Simulation summary

[HSE06 hybrid DFT] Sc2C3N6 (R-3c), interstitial Sc (Sc_i): transition level above valence band (-1/-3) = 3.96 eV, transition level below conduction band (-1/-3) = 0.70 eV
[r2SCAN with HSE06 band edges] NdOCl (P4/nmm), substitutional S impurity at the Cl site (S_Cl) (remark: further charges may be stable; 4f levels left out): transition level above valence band (+3/+1) = 1.55 eV, transition level below conduction band (+3/+1) = 4.52 eV
[HSE06 hybrid DFT] ordered Hg0.25Cd0.75Te (P-43m), Te vacancy defect (v_Te) (remark: further charges may be stable): transition level above valence band (+2/0) = 0.78 eV, transition level below conduction band (+2/0) = 0.34 eV
[r2SCAN with HSE06 band edges] GaInAg2S4 (I-4), interstitial H (H_i): transition level above valence band (+1/-1) = 1.69 eV, transition level below conduction band (+1/-1) = 0.14 eV
[HSE06 hybrid DFT] Ga2ZnSe4 (P-42m), Ga-on-Zn antisite defect (Ga_Zn): transition level above valence band (+1/0) = 2.15 eV, transition level below conduction band (+1/0) = 0.02 eV
[PBE0] cubic Y2O3 (Ia-3), Ge-O pair (Ge_Y–O_i) (remark: the host may rearrange around Ge_Y–O_i(+3)): transition level above valence band (+3/+2) = 1.02 eV
[r2SCAN+rVV10 with HSE06 band edges] ordered Mg0.75Hg0.25Se (P-43m), Hg-on-Mg antisite defect (Hg_Mg) (remark: further charges may be stable): transition level above valence band (+2/0) = 0.13 eV, transition level below conduction band (+2/0) = 2.20 eV
[r2SCAN+rVV10 with HSE06 band edges] As2Se3 (C2/m), Se vacancy, site 4i at 0.47 0 0.71 (remark: further charges may be stable): transition level above valence band (+2/0) = 0.52 eV, transition level below conduction band (+2/0) = 0.54 eV
[HSE06 hybrid DFT] chalcopyrite AgGaS2 (I-42d), Co on Ga's site: transition level above valence band (0/-1) = 0.31 eV, transition level below conduction band (0/-1) = 1.94 eV
[r2SCAN+rVV10 with HSE06 band edges] ordered Mg0.75Zn0.25Te (P-43m), substitutional Ho impurity at the Zn site (Ho_Zn) (remark: 4f levels left out): transition level above valence band (+1/0) = 2.69 eV, transition level below conduction band (+1/0) = 0.13 eV
[DD-RSH-CAM] high-temperature clinoenstatite (MgSiO3) (C2/c), substitutional Li impurity at the Mg site (Li_Mg), Wyckoff 4e, x = 0, y = 0.74, z = 0.25 (remark: further charges may be stable): transition level above valence band (0/-1) = 2.98 eV, transition level below conduction band (0/-1) = 6.10 eV
[r2SCAN meta-GGA] a-SiO2, substitutional Hf impurity at the Si site (Hf_Si), average over sites (remark: the same calculation in HSE06 failed its lab check; a learned potential made the glass): transition level above valence band (0/-1) = 6.44 eV